Simulation summary

LaAu2InO4 (C2/m) / HSE06 hybrid DFT / cell volume V (16 atoms): 273.7 Å³ / volume per atom: 17.11 Å³
Ba2Au3In4Ga (P-4m2) / r2SCAN meta-GGA / cell volume V: 263.5 Å³ / number of atoms in the cell: 10 / volume per atom: 26.35 Å³
Cs6TeSO8F2 (F-43m) / HSE06 hybrid DFT / cell volume V: 1821 Å³ / number of formula units Z: 4
In2GaAlO6 (Cm) / MACE-MPA-0 (machine-learned potential) / cell volume V: 240.2 Å³ / number of formula units Z: 2 / volume per atom: 12.01 Å³
InGaTe2I2 (P3m1) / r²SCAN+rVV10 / cell volume V (6 atoms): 222.4 Å³
WZrS2Te2 (P-6m2) / r²SCAN+D3(BJ) / cell volume V (Z = 1): 143.1 Å³ / volume per atom: 23.85 Å³
Mg3Y4Bi (R-3m) / DFT (PBEsol) / cell volume V (hexagonal axes): 636.3 Å³ / number of formula units Z: 3 / volume per atom: 26.51 Å³
In3Sc2AlN6 (P31m) / PET-OMat-S (machine-learned potential) / cell volume V: 174.5 Å³ / number of atoms in the cell: 12 / volume per atom: 14.54 Å³